DFT results

According to DFT (r2SCAN), InGa3O6 [P-1] has a stiffness coefficient c24 of 16.1 GPa, a stiffness coefficient c25 of 0.0 GPa, a stiffness coefficient c26 of 2.1 GPa, a stiffness coefficient c34 of -1.0 GPa, a stiffness coefficient c35 of -1.6 GPa and a stiffness coefficient c36 of 1.7 GPa. At the DFT (PBEsol) level, TaCo3Al2 [P4/mmm] shows a DOS within ~0.4 eV of EF of 0.577 states/eV per atom and an ω_max(Γ) of the simulation cell of 403.8 cm-1. At the DFT (r2SCAN) level, Sr2In2O5 [C2/m] shows an effective mass of electrons at an angle of 7° to the normal of the (100) plane of 0.28 m₀, an electron m* (∥ b) of 0.30 m₀ and an electron effective mass at 7° from the c axis of 0.32 m₀. According to r²SCAN+U and HSE06, Y2FeCrO6 [P21/c] has an ε(0) of 20. According to DFT (r2SCAN), Nb2VFe3 [P63/mmc] has a Nb 4d contribution to N(EF) in states per eV per Nb atom of 0.55, a V 3d contribution to N(EF) in states per eV per V atom of 0.54 and a Fe 3d contribution to N(EF) in states per eV per Fe atom of 0.38. At the r²SCAN+rVV10 with HSE06 band edges level, Tb vacancy in KTbS2 [R-3m] (remark: further charges may be stable) shows a spectral width of the emission at T = 300 K (e⁻ capture, initial q = -2) of 0.42 eV. At the r²SCAN+rVV10 level, amorphous tantalum hafnium titanium oxide (Ta0.83Hf0.11Ti0.06O2.415) (remark: a learned potential made the glass) shows a mass density of 7.46 g/cm³. At the r²SCAN+rVV10 level, Fm-3m ZrC(100) on Fm-3m HfC(100) shows an ideal work of separation of 4.12 J m⁻², a minimum atom–atom distance between film and substrate of 2.33 angstrom and a ΔΦ (ZrC relative to HfC) of -0.170 eV.